Computed values

| formula | space group | method | result |
|---|---|---|---|
| Bi$_3$SbSeTe$_5$ | R3m, #160 | rev-vdW-DF2 | cell volume V (hexagonal axes) 995.2 Å³; number of formula units Z 3; volume per atom 33.17 Å³ |
| lithium niobate-type MgTiO$_3$ | - | PBE | cell volume V (hexagonal axes, Z = 6) 315.0 Å³ |
| RbBiO$_2$ | C2/c, #15 | LDA | cell volume V (Z = 4) 311.8 Å³ |
| Rb$_2$CaH$_4$ | I4/mmm, #139 | rVV10 | cell volume V (Z = 2) 288.8 Å³ |
| Ba$_3$SnP$_3$ | P2$_1$/c, #14 | r2SCAN+rVV10 | cell volume V (Z = 4) 880.6 Å³ |
| NbAlN | P4/nmm, #129 | PBE | cell volume V (6 atoms) 79.23 Å³ |
| Fe$_2$PCl | P4mm, #99 | rev-vdW-DF2 | cell volume V 66.96 Å³; number of formula units Z 1; volume per atom 16.74 Å³ |
| HfMoNiSi$_2$ | I$\bar{4}$m2, #119 | rVV10 | cell volume V (10 atoms) 154.3 Å³ |
| NbMo$_6$S$_8$ | P1, #1 | PBEsol | cell volume V 267.8 Å³; number of atoms in the cell 15; volume per atom 17.85 Å³ |
| KCuF$_4$ | Cmcm, #63 | r2SCAN | cell volume V 345.1 Å³; number of formula units Z 4; volume per atom 14.38 Å³ |
| Li$_5$CuI$_3$Br$_3$ | Cm, #8 | r2SCAN+D4 | cell volume V (Z = 2) 671.0 Å³ |
| V2CrIr9 | P4/mmm | SevenNet-0 (machine-learned potential) | cell volume V 169.3 Å³; number of atoms in the cell 12; volume per atom 14.11 Å³ |